| Compound | Symmetry | Theory | Total spin moment [μB/formula unit] |
|---|---|---|---|
| rhombohedral InMoO3 | R3c, no. 161 | HSEsol | 0.00 |